Calculated properties

r2SCAN with HSE06 band edges predicts that a F vacancy in trigonal F6GeK2 (space group P-3m1) has a transition level above valence band (+1/0) of 5.66 eV, a transition level below conduction band (+1/0) of 3.08 eV, a transition level above valence band (0/-1) of 6.21 eV and a transition level below conduction band (0/-1) of 2.53 eV.

HSE06 gives a substitutional Br impurity at the Se site in orthorhombic Al2Se4Sr (space group Cccm) (at fractional coordinates (0.24, 0.92, 0), position 8l) a transition level above valence band (+1/-1) of 2.97 eV and a transition level below conduction band (+1/-1) of 1.13 eV.

HSE06 gives a Zn vacancy in chalcopyrite P2SiZn a transition level above valence band (-1/-2) of 0.75 eV and a transition level below conduction band (-1/-2) of 1.24 eV.

HSE06 gives a substitutional O impurity at the P site in tetragonal HgP2 (space group P4_32_12) (8b site (0.02, 0.02, 0.63)) (remark: further charges may be stable) a transition level above valence band (+1/-1) of 1.06 eV and a transition level below conduction band (+1/-1) of 0.76 eV.

DD-RSH-CAM predicts that a substitutional Li impurity at the Mg site in orthorhombic InMgS4Y (space group Imma) has a transition level above valence band (+3/-1) of 0.91 eV and a transition level below conduction band (+3/-1) of 1.31 eV.

HSE06 predicts that a substitutional C impurity at the Si site adjacent to a substitutional P impurity at the Si site in zinc-blende GeSi (ordered alloy) (remark: C_Si–P_Si(+1) can rearrange into a lower defect; C_Si–P_Si(0) can rearrange into a lower defect; at or just beyond a band edge in HSE06) has a transition level above valence band (+1/0) of 1.12 eV and a transition level below conduction band (+1/0) of -0.03 eV.

HSE06 predicts that a substitutional Ho impurity at the Sn site in rhombohedral GeSnTe2 (space group R3m) (remark: further charges may be stable; 4f levels left out) has a transition level above valence band (+1/0) of 0.28 eV and a transition level below conduction band (+1/0) of 0.00 eV.

r2SCAN+rVV10 with HSE06 band edges gives a substitutional Pr impurity at the Cd site in tetragonal CdCu2GeTe4 (space group I-42m) (remark: 4f levels left out) a transition level above valence band (+1/0) of 0.67 eV and a transition level below conduction band (+1/0) of 0.02 eV.

r2SCAN+rVV10 with HSE06 band edges predicts that a substitutional N impurity at the P site in orthorhombic BaP4Te2 (space group Pnma) (8d: 0.07, 0.01, 0.46) (remark: further charges may be stable) has a transition level above valence band (+1/0) of 0.02 eV, a transition level below conduction band (+1/0) of 1.68 eV, a transition level above valence band (0/-2) of 1.41 eV and a transition level below conduction band (0/-2) of 0.30 eV.

HSE06 gives K on La's site in KLaS2 (space group R-3m) a transition level above valence band (0/-2) of 0.91 eV and a transition level below conduction band (0/-2) of 2.58 eV.

PBE0 gives a substitutional Ga impurity at the Zr site adjacent to a substitutional Si impurity at the Zr site in baddeleyite (O2Zr) (remark: a level of Ga_Zr–Si_Zr may be missing) a transition level above valence band (0/-1) of 1.41 eV.

r2SCAN+rVV10 with HSE06 band edges predicts that Te vacancy in BaSc2Te4 (space group Pnma) (site 4c at 0.38 0.25 0.53) (remark: further charges may be stable) has a transition level above valence band (+2/+1) of 0.95 eV, a transition level below conduction band (+2/+1) of 0.08 eV, a transition level above valence band (+1/0) of 1.02 eV and a transition level below conduction band (+1/0) of 0.02 eV.

DD-RSH-CAM predicts that In on Cd's site in AgCdInS3 (space group Cm) has a transition level above valence band (+1/0) of 1.70 eV and a transition level below conduction band (+1/0) of 0.02 eV.

r2SCAN+rVV10 with HSE06 band edges gives a substitutional N impurity at the Se site in orthorhombic Cd2HgSeTe2 (space group Cmc2_1) a transition level above valence band (0/-1) of 0.03 eV and a transition level below conduction band (0/-1) of 0.98 eV.

PBE0 gives a substitutional N impurity at the O site adjacent to a substitutional Ti impurity at the Ga site in β-Ga2O3 (remark: N_O–Ti_Ga(+5) may not be converged; N_O–Ti_Ga(+4) may not be converged; the host may rearrange around N_O–Ti_Ga(+5)) a transition level above valence band (+5/+4) of 0.89 eV.

PBE0 gives a substitutional Zr impurity at the In site adjacent to an In vacancy in c-In2O3 (remark: Zr_In–v_In(+2) can rearrange into a lower defect; the host may rearrange around Zr_In–v_In(+2); the host may rearrange around Zr_In–v_In(+1)) a transition level above valence band (+2/+1) of 0.92 eV.

r2SCAN gives S on Ge's site next to Sb on Ge's site in diamond-cubic Ge (space group Fd-3m) (remark: at or just beyond a band edge in HSE06) a transition level above valence band (+1/-1) of 0.54 eV.

HSE06 predicts that a substitutional N impurity at the O site in monoclinic O6Si2Zr (space group C2/c) (site (0.12, 0.06, 0.64), multiplicity 8, Wyckoff letter f) has a transition level above valence band (+1/0) of 1.03 eV, a transition level below conduction band (+1/0) of 5.76 eV, a transition level above valence band (0/-1) of 2.60 eV and a transition level below conduction band (0/-1) of 4.18 eV.

r2SCAN with HSE06 band edges gives a Ca vacancy in hexagonal CaCuSb (space group P6_3/mmc) a transition level above valence band (0/-1) of 0.01 eV, a transition level below conduction band (0/-1) of 0.29 eV, a transition level above valence band (-1/-2) of 0.02 eV and a transition level below conduction band (-1/-2) of 0.27 eV.

PBE0 predicts that Ge on Al's site in wurtzite AlN (space group P63mc) has a transition level above valence band (+1/-1) of 5.15 eV.

HSE06 gives Ti on Nb's site in Ba2InNbO6 (space group Fm-3m) (remark: further charges may be stable) a transition level above valence band (+1/-1) of 0.95 eV and a transition level below conduction band (+1/-1) of 4.17 eV.

r2SCAN+rVV10 with HSE06 band edges gives the Sr self-interstitial in trigonal Mg2Sb2Sr (space group P-3m1) (remark: further charges may be stable) a transition level above valence band (+2/+1) of 1.41 eV, a transition level below conduction band (+2/+1) of 0.09 eV, a transition level above valence band (+1/0) of 1.48 eV and a transition level below conduction band (+1/0) of 0.02 eV.

r2SCAN+rVV10 with HSE06 band edges gives an In antisite on the Bi site in orthorhombic Ba2BiInS5 (space group Cmc2_1) (remark: further charges may be stable) a transition level above valence band (0/-2) of 2.24 eV and a transition level below conduction band (0/-2) of 0.04 eV.

HSE06 predicts that a substitutional Sr impurity at the Ag site in monoclinic AgAs3Rb2Se6 (space group P2_1/c) (remark: further charges may be stable) has a transition level above valence band (+1/-1) of 1.44 eV and a transition level below conduction band (+1/-1) of 0.70 eV.

DD-RSH-CAM predicts that a substitutional Ti impurity at the Al site in orthorhombic AlBa3F9 (space group Pnma) has a transition level above valence band (-2/-3) of 11.35 eV and a transition level below conduction band (-2/-3) of 1.39 eV.

r2SCAN+rVV10 with HSE06 band edges gives a Mg vacancy in tetragonal MgSe2Zn (space group P-4m2) (remark: further charges may be stable) a transition level above valence band (+3/+2) of 0.02 eV, a transition level below conduction band (+3/+2) of 2.92 eV, a transition level above valence band (-1/-2) of 1.52 eV and a transition level below conduction band (-1/-2) of 1.42 eV.

r2SCAN gives a substitutional Y impurity at the Hf site adjacent to a substitutional Zr impurity at the Hf site in orthorhombic HfO2 (space group Pca2_1) a transition level above valence band (+1/0) of -0.11 eV and a transition level above valence band (0/-1) of 0.00 eV.

HSE06 predicts that a substitutional F impurity at the Te site in tetragonal Mg2SeTe (space group I-42d) (remark: further charges may be stable) has a transition level above valence band (+1/-1) of 2.61 eV and a transition level below conduction band (+1/-1) of 0.66 eV.

HSE06 predicts that a substitutional C impurity at the Al site adjacent to a substitutional N impurity at the O site in sapphire (Al2O3) (remark: C_Al–N_O(-4) has rearranged away from the named sites; C_Al–N_O(-4) may not be converged; the host may rearrange around C_Al–N_O(-4)) has a transition level above valence band (-3/-4) of 7.30 eV and a transition level below conduction band (-3/-4) of 0.80 eV.

DD-RSH-CAM predicts that the Cu self-interstitial in rhombohedral Cu4S16Zr7 (space group R3m) has a transition level above valence band (+1/0) of 1.32 eV and a transition level below conduction band (+1/0) of 0.00 eV.

r2SCAN with HSE06 band edges gives a substitutional N impurity at the O site in triclinic HfO8Ti3 (space group P-1) (crystallographic site 2i, (x, y, z) = (0.04, 0.04, 0.38)) (remark: further charges may be stable) a transition level above valence band (+3/-1) of 1.57 eV and a transition level below conduction band (+3/-1) of 2.49 eV.

HSE06 gives Y vacancy in Y4Ga2O9 (space group P21/c) (site 4e at 0.41 0.63 0.06) (remark: further charges may be stable) a transition level above valence band (+3/+1) of 0.74 eV, a transition level below conduction band (+3/+1) of 4.60 eV, a transition level above valence band (+1/0) of 1.39 eV, a transition level below conduction band (+1/0) of 3.95 eV, a transition level above valence band (0/-1) of 1.48 eV and a transition level below conduction band (0/-1) of 3.86 eV.